Calculated properties

formula & space group & functional & result \\
\hline
Ba3Zr2SnO9 & Cmmm & DFT (PBEsol) & unit cell volume (Z = 2) 435.5 Å³ \\
RbAgHgTe$_{2}$ & Pnma, no. 62 & r2SCAN+rVV10 & unit cell volume 627.2 Å³; number of atoms in the cell 20 \\
Ir$_{2}$ZnAl & Fm$\bar{3}$m, no. 225 & r2SCAN meta-GGA & cell volume (Z = 4) 215.0 Å³ \\
Sc$_{3}$BiSe$_{2}$ & Immm, no. 71 & DFT (PBEsol) & volume of the unit cell 262.3 Å³; number of formula units Z 2; volume per atom 21.85 Å³ \\
Hg6S2Se3Te & P3m1 & PET-MAD-S 1.6 (machine-learned potential) & volume of the unit cell 353.3 Å³; number of atoms in the cell 12 \\
Si$_{3}$Te$_{4}$ & R$\bar{3}$m, no. 166 & r2SCAN+D4 & unit-cell volume (hexagonal axes, 21 atoms) 537.6 Å³ \\
CaCdPH & R-3m & rev-vdW-DF2 & unit cell volume (hexagonal axes) 455.4 Å³; number of atoms in the cell 24 \\
Mo$_{2}$P$_{3}$ & P6$_{3}$/mmc, no. 194 & r2SCAN meta-GGA & cell volume (Z = 2) 157.5 Å³; volume per atom 15.75 Å³ \\
orthorhombic RuB$_{2}$ & - & r2SCAN+rVV10 & unit-cell volume (Z = 2) 53.52 Å³; volume per atom 8.920 Å³ \\
ScAlBN3 & P3m1 & DFT (PBEsol) & unit cell volume (Z = 1) 60.69 Å³; volume per atom 10.11 Å³ \\
V3AlN & Cmcm & r2SCAN meta-GGA & conventional cell volume 238.8 Å³; number of formula units Z 4; volume per atom 11.94 Å³ \\
K2NiF4-type Ba$_{2}$SnO$_{4}$ & - & DFT (PBEsol) & unit cell volume 227.0 Å³; number of atoms in the cell 14 \\
Na$_{2}$AgF$_{4}$ & P2$_{1}$/c, no. 14 & r2SCAN meta-GGA & conventional cell volume (14 atoms) 189.6 Å³ \\
Li$_{3}$CoAl$_{9}$Si$_{5}$ & P$\bar{6}$2m, no. 189 & DFT (PBE) & volume of the conventional unit cell 290.2 Å³; number of atoms in the cell 18 \\
LiSr$_{2}$O$_{6}$I & R$\bar{3}$, no. 148 & PBEsol+D3(BJ) & volume of the unit cell (hexagonal axes) 358.1 Å³; number of formula units Z 3; volume per atom 11.94 Å³ \\
NbNS & Pmmn, no. 59 & r2SCAN meta-GGA & unit cell volume 107.7 Å³; number of formula units Z 2 \\
chalcopyrite BeCN$_{2}$ & I$\bar{4}$2d, no. 122 & HSE06 hybrid DFT & unit-cell volume (16 atoms) 96.32 Å³; volume per atom 6.020 Å³ \\
Na$_{3}$V$_{2}$SbO$_{6}$ & C2/m, no. 12 & PBE+U & cell volume V 285.8 Å³; number of atoms in the cell 24 \\
RuNbO$_{4}$ & Cmmm, no. 65 & DFT (PBE) & volume of the conventional unit cell 137.5 Å³; number of atoms in the cell 12 \\
BaGa$_{2}$Te$_{4}$ & Cccm, no. 66 & r2SCAN meta-GGA & unit cell volume (Z = 4) 1009 Å³ \\
YTe$_{2}$Se & Cmcm, no. 63 & r2SCAN+rVV10 & volume of the unit cell 445.4 Å³; number of atoms in the cell 16 \\
HfTaN$_{3}$ & Pnma, no. 62 & r2SCANh & unit cell volume (Z = 4) 208.6 Å³; volume per atom 10.43 Å³ \\
chiolite (Na$_{5}$Al$_{3}$F$_{14}$) & - & r2SCAN+D3 & unit cell volume 493.2 Å³; number of atoms in the cell 44 \\
ordered Cs$_{0.5}$Rb$_{1.5}$IrSb$_{2}$ & Amm2, no. 38 & r2SCAN meta-GGA & cell volume V 785.3 Å³; number of atoms in the cell 20 \\